Simulation summary

| Compound | Space group | Functional | Result |
|---|---|---|---|
| Y3Co3Si7 | Amm2 | DFT-r2SCAN | color coordinate L* 77; CIELAB a* 0.00; CIE b* 4; CIELAB chroma C* 4 |
| trigonal NbTaSi₃C₅ | P3m1 | PBEsol+DMFT | largest long-lived d-shell local moment in the paramagnetic state 0.092 μB; instantaneous d-shell moment (maximum over sites) 1.627 μB; quasi-particle mass in units of the bare band mass 1.024 |